Calculated properties

| Compound | Space group | Case | Theory | Lowest Γ-point phonon frequency excluding acoustic modes (imaginary reported as negative) [1/cm] |
|---|---|---|---|---|
| ZrSn3Te8 | R-3m | - | DFT (LDA) | 22.92 |
| Sn2Ge3C | P3m1 | +1.2% biaxial strain in the (10-10) plane | DFT-r2SCAN | 48.00 |
| MoNi | Pmma | - | optB88-vdW | 65.36 |
| H2HgNCl | Pmma | +1% [010] uniaxial strain, lateral dimensions fixed | MACE-MPA-0+D3(BJ) (machine-learned potential) | 37.64 |
| SrScZn4 | Pmmm | - | DFT-r2SCAN | 85.95 |
| orthorhombic Sb2Se3 | Pnma | +2% uniaxial strain along [001], other dimensions held | HSE06+D3 | 14.27 |
| Zr2SnS2Se4 | P3m1 | - | rVV10 | 20.32 |
| Mo3Te5Se | R3 | - | rVV10 | 92.01 |
| AgZn2Al | I-4m2 | - | PET-OMat-S (machine-learned potential) | 104.0 |
| ordered PtSSe0.5Te0.5 | Pm | under +0.75% shear between [010] and [100] | rVV10 | 93.03 |
| Fr2Tl2I3Br | Pm | +2% uniaxial strain along [001], other dimensions held | DFT-PBEsol | 14.14 |
| GaGeP | P3m1 | - | PET-OMat-S (machine-learned potential) | 61.22 |